Computed values

InOAt (space group Pmmn) by r2SCAN+rVV10 shifted to the HSE06 gap -> a-axis refractive index at 589 nm 2.75, refractive index n along [010] at λ = 589 nm 2.15, index of refraction along c at a wavelength of 589 nm 2.67
C$_{12}$H$_{10}$Cl$_2$N$_2$ (space group P2$_1$/c) by r2SCAN+rVV10 shifted to the HSE06 gap -> refractive index n along [010] at λ = 589 nm 1.73, principal refractive index at 589 nm (axis inclined 15° to c) 1.89, 589 nm refractive index along an indicatrix axis inclined at 12° to a 2.09
Tm$_3$PmNa$_4$Te$_8$ (space group R$\bar{3}$m) by r2SCAN+rVV10 shifted to the HSE06 gap -> RI at 589 nm (polarization ⊥ c) 3.06, index of refraction along c at a wavelength of 589 nm 2.74
zinc diselenite (ZnSe$_2$O$_5$) (space group C2/c) by r2SCAN shifted to the HSE06 gap -> refractive index along c* at a wavelength of 589 nm 1.85, refractive index n along [010] at λ = 589 nm 2.06, a-axis refractive index at 589 nm 2.12